Formula, Space group, System, Theory, Remark, Result
triclinic C4H4Mn3O10P2, P-1, -, r2SCAN+U+rVV10, -, hull distance 130 meV atom⁻¹; volumetric mass density 2.97 g/cm^3
tetragonal GaIn10Mg4, I4/m, -, DFT (r2SCAN), -, bare conduction-electron plasma energy Ep 5.67 eV; smallest principal Drude plasma energy ħω_p 4.67 eV; energy of the lowest-lying plasmon 11.24 eV; Q_LSP (−ε′/ε″) at 633 nm 1.7; solar absorptivity of the opaque material 17 %; visible transmittance T_vis at a film thickness of 10 nm 22 %
monoclinic CeK2I4Cl2, C2/m, -, r2SCAN+rVV10, -, average QTAIM charge of K 0.88 e; average QTAIM charge of Ce 1.96 e; average QTAIM charge of I -0.59 e; average QTAIM charge of Cl -0.68 e
Ni(111) on MgTiO3(10−14) (ilmenite structure), -, -, r2SCAN+rVV10, this method failed a lab check: a work of adhesion's change between two substrates, interfacial cleavage energy 1.24 J m⁻²; Wad (capped at 2γ_metal) 1.24 J m⁻²; equilibrium contact angle 120 deg
TiVMoMn, P4mm, -, DFT (r2SCAN), -, manganese electric field gradient (Vzz) -1.97 ×10²¹ V/m²; ηQ(Mn) 0.00; magnitude of e²qQ/h at the Mn site 15.7 MHz; maximum manganese nuclear quadrupole resonance (NQR) frequency 4.70 MHz
trigonal GeAlSbSe, P3m1, -, BEEF-vdW, -, lowest optical-branch frequency at the BZ center (negative for an imaginary mode) 53.30 1/cm
tetragonal WHfMgO6, P4_2nm, electron carriers, r2SCAN + spin-orbit coupling, -, S at carrier concentration 1e+18 cm⁻³ and T = 300 K -683 μV K⁻¹; S at carrier concentration 1e+19 cm⁻³ and T = 300 K -484 μV K⁻¹; S at carrier concentration 1e+20 cm⁻³ and T = 300 K -288 μV K⁻¹; S at carrier concentration 1e+21 cm⁻³ and T = 300 K -109 μV K⁻¹
ZrRh, Cmcm, -, DFT (r2SCAN), -, volumetric mass density 8.95 g/cm^3; cohesive energy Ec 6.40 eV per atom; density of states at the Fermi level 0.697 per eV per atom
orthorhombic IrRu3O8, Immm, -, hybrid DFT (HSE06), -, magnitude of the largest Ru magnetic moment within atomic spheres 1.07 Bohr magnetons; magnitude of the largest Ir magnetic moment within atomic spheres 0.40 Bohr magnetons
tetragonal Pd7SbTe2, I4/mmm, -, DFT (r2SCAN), -, antimony electric field gradient (Vzz) -3.01 ×10²¹ V/m²; ηQ(Sb) 0.00; magnitude of e²qQ/h at the Sb site 39.6 MHz; maximum antimony nuclear quadrupole resonance (NQR) frequency 11.9 MHz; tellurium electric field gradient (Vzz) 5.88 ×10²¹ V/m²; ηQ(Te) 0.00
hexagonal Mn3SbO8, P6_3mc, -, r2SCAN+U, -, magnetization M 0.83 μ_B/atom
Ta3FeRu2, P4/mmm, -, DFT (r2SCAN), -, plasma frequency ωp 3.66 eV; rms Fermi velocity ⟨v_F²⟩^(1/2) 3.86 ×10⁵ m/s; ρλ 16.7 ×10⁻¹⁶ Ω m²; lowest plasma frequency ωp 2.57 eV; largest principal plasma frequency 4.10 eV; product of resistivity and electron mean free path along the most favourable axis 13.3 ×10⁻¹⁶ Ω m²